DFT results

LaYGaGe (Amm2) was studied in r2SCAN, where its C11 equals 123 GPa, its C12 equals 41.8 GPa, its C13 equals 29.5 GPa, its C22 equals 122 GPa, its C23 equals 43.8 GPa and its C33 equals 134 GPa.
Hf3Bi2Te2 (C2/m) was studied in r²SCAN+rVV10, where its computed electronic band gap Eg with SOC included equals 0.00 eV.
YNi4P2 (R-3m) was studied in r2SCAN, where its interband contribution to ε2 at 0.5 eV equals 62, its interband contribution to ε2 at 0.75 eV equals 41, its interband contribution to ε2 at 1 eV equals 29, its interband contribution to ε2 at 1.25 eV equals 16, its interband contribution to ε2 at 1.5 eV equals 14 and its interband contribution to ε2 at 2 eV equals 12.
Sc4Rh2PdAg (R-3m) was studied in r2SCAN, where its PDOS(EF) of scandium 3d orbitals per eV per atom of Sc equals 0.52, its PDOS(EF) of rhodium 4d orbitals per eV per atom of Rh equals 0.40, its PDOS(EF) of palladium 4d orbitals per eV per atom of Pd equals 0.17 and its PDOS(EF) of silver 4d orbitals per eV per atom of Ag equals 0.078.